Computed values

DFT (r2SCAN) run on TaCrGa in Imma (remark: The state that began with all its spins parallel has moments of quite other sizes, and lies 153 meV per spin above this order in r2SCAN, which is far less than in the model. So its spins don't follow the model, and none of these values can be relied on) finished: Neel temperature = 1160 K, magnetic ordering temperature in the mean-field approximation = 1860 K, TCW = -1700 K, magnon bandwidth = 531 meV, maximum magnon velocity = 160 km s⁻¹, min. magnon speed = 89 km s⁻¹
DFT (r2SCAN) run on orthorhombic ScMnKTe3 in Cmcm, orthorhombic finished: Neel temperature = 137 K, magnetic ordering temperature in the mean-field approximation = 270 K, TCW = -336 K, magnon bandwidth = 33 meV, maximum magnon velocity = 21 km s⁻¹, min. magnon speed = 0.39 km s⁻¹
r2SCAN+U run on MgV4O10 in Pmm2 finished: Neel temperature = 4.4 K, magnetic ordering temperature in the mean-field approximation = 44 K, TCW = -52 K
DFT (r2SCAN) run on Y5Al in P4/mmm finished: Neel temperature = 356 K, magnetic ordering temperature in the mean-field approximation = 606 K, TCW = 55 K, magnon bandwidth = 603 meV, maximum magnon velocity = 46 km s⁻¹
r2SCAN+U run on orthorhombic Ti2TlF7 in Cmmm, orthorhombic finished: Neel temperature = 25 K, magnetic ordering temperature in the mean-field approximation = 62 K, TCW = -63 K, magnon bandwidth = 32 meV, maximum magnon velocity = 16 km s⁻¹, min. magnon speed = 2.9 km s⁻¹
r2SCAN+U+rVV10 run on lithiophorite (LiMn3Al2O12H6) finished: Neel temperature = 40 K, magnetic ordering temperature in the mean-field approximation = 126 K, TCW = 40 K, magnon bandwidth = 28 meV, maximum magnon velocity = 1.8 km s⁻¹
r2SCAN+U run on triclinic RaFe2P4O14 in P-1, triclinic finished: Neel temperature = 25 K, magnetic ordering temperature in the mean-field approximation = 42 K, TCW = -55 K, magnon bandwidth = 4.9 meV, maximum magnon velocity = 3.0 km s⁻¹, min. magnon speed = 0.78 km s⁻¹
r2SCAN+U run on orthorhombic nickel sulfate (NiSO4) in Cmcm, orthorhombic finished: Neel temperature = 26 K, magnetic ordering temperature in the mean-field approximation = 35 K, TCW = -41 K, magnon bandwidth = 14 meV, maximum magnon velocity = 5.8 km s⁻¹, min. magnon speed = 1.1 km s⁻¹; vs expt.: Néel temperature = 37.21 K (magnetic susceptibility), Curie-Weiss temperature = -79 K (Curie-Weiss fit to paramagnetic susceptibility)
r2SCAN+U+rVV10 run on cubic SnMn3Cs4Cl12 in Im-3m, cubic finished: Neel temperature = 47 K, magnetic ordering temperature in the mean-field approximation = 73 K, TCW = -70 K, magnon bandwidth = 7.6 meV, maximum magnon velocity = 3.5 km s⁻¹
DFT (r2SCAN) run on orthorhombic Mn2SiB2 in Cmmm, orthorhombic finished: Neel temperature = 1230 K, magnetic ordering temperature in the mean-field approximation = 1700 K, magnon bandwidth = 658 meV, maximum magnon velocity = 95 km s⁻¹
DFT (r2SCAN) run on monoclinic ZrCrCuS4 in Cm, monoclinic finished: Neel temperature = 34 K, magnetic ordering temperature in the mean-field approximation = 99 K, TCW = 55 K, magnon bandwidth = 34 meV, maximum magnon velocity = 3.8 km s⁻¹
r2SCAN+U+rVV10 run on rhombohedral VK3Br6 in R-3c, rhombohedral finished: Neel temperature = 1.5 K, magnetic ordering temperature in the mean-field approximation = 1.8 K, TCW = 0.54 K, magnon bandwidth = 0.78 meV
DFT (r2SCAN) run on rhombohedral TiPdF6 in R-3, rhombohedral finished: Neel temperature = 25 K, magnetic ordering temperature in the mean-field approximation = 33 K, TCW = -40 K, magnon bandwidth = 9.5 meV, maximum magnon velocity = 6.1 km s⁻¹
r2SCAN+U run on monoclinic CrSO4·3H2O in Cc, monoclinic finished: Neel temperature = 4.4 K, magnetic ordering temperature in the mean-field approximation = 7.3 K, TCW = -6.7 K, magnon bandwidth = 1.0 meV, maximum magnon velocity = 0.80 km s⁻¹, min. magnon speed = 0.24 km s⁻¹
r2SCAN+rVV10 run on tetragonal RuRb2Cl5F in I4mm, tetragonal finished: Neel temperature = 20 K, magnetic ordering temperature in the mean-field approximation = 26 K, TCW = -29 K, magnon bandwidth = 7.0 meV, maximum magnon velocity = 5.0 km s⁻¹, min. magnon speed = 3.6 km s⁻¹
r2SCAN+U run on Li2FeBr4 in Cmmm finished: Neel temperature = 11 K, magnetic ordering temperature in the mean-field approximation = 17 K, TCW = 2.7 K, magnon bandwidth = 4.0 meV, maximum magnon velocity = 0.75 km s⁻¹, min. magnon speed = 0.47 km s⁻¹
DFT (r2SCAN) run on tetragonal CrCu2SiS4 in I-42m, tetragonal finished: Neel temperature = 11 K, magnetic ordering temperature in the mean-field approximation = 27 K, TCW = -55 K, magnon bandwidth = 5.3 meV, maximum magnon velocity = 3.1 km s⁻¹
r2SCAN+U run on monoclinic tetratitanium heptoxide (Ti4O7) in C2/m, monoclinic finished: Neel temperature = 16 K, magnetic ordering temperature in the mean-field approximation = 29 K, TCW = -27 K, magnon bandwidth = 17 meV, maximum magnon velocity = 7.1 km s⁻¹, min. magnon speed = 1.6 km s⁻¹; vs expt.: Ti4O7 (P-1): Curie-Weiss temperature = -28.84 K (single crystal, Curie-Weiss fit above the transition up to 500 K, with temperature-independent term, magnetic susceptibility)
DFT (r2SCAN) run on orthorhombic RuTiO4 in Cmmm, orthorhombic finished: Neel temperature = 211 K, magnetic ordering temperature in the mean-field approximation = 374 K, TCW = -438 K, magnon bandwidth = 124 meV, maximum magnon velocity = 57 km s⁻¹, min. magnon speed = 26 km s⁻¹
DFT (r2SCAN) run on BaLa3Cr3TiO12 in Pmmm finished: Neel temperature = 243 K, magnetic ordering temperature in the mean-field approximation = 420 K, TCW = -468 K, magnon bandwidth = 87 meV, maximum magnon velocity = 29 km s⁻¹, min. magnon speed = 15 km s⁻¹
r2SCAN+U+rVV10 run on monoclinic C2H6CoO6 in P2_1/c, monoclinic finished: Neel temperature = 8.3 K, magnetic ordering temperature in the mean-field approximation = 17 K, TCW = -8.3 K, magnon bandwidth = 3.1 meV, maximum magnon velocity = 0.38 km s⁻¹, min. magnon speed = 0.11 km s⁻¹
r2SCAN+U run on cubic Cr4Co3LaO12 in Im-3, cubic finished: Neel temperature = 137 K, magnetic ordering temperature in the mean-field approximation = 195 K, TCW = -110 K, magnon bandwidth = 35 meV, maximum magnon velocity = 12 km s⁻¹
DFT (r2SCAN) run on orthorhombic Gd3SbO7 in Cmcm, orthorhombic finished: Neel temperature = 1.3 K, magnetic ordering temperature in the mean-field approximation = 7.8 K, TCW = -17 K
DFT (r2SCAN) run on orthorhombic CrNbGe in Pnma, orthorhombic finished: Neel temperature = 1410 K, magnetic ordering temperature in the mean-field approximation = 2030 K, TCW = -777 K, magnon bandwidth = 495 meV, maximum magnon velocity = 120 km s⁻¹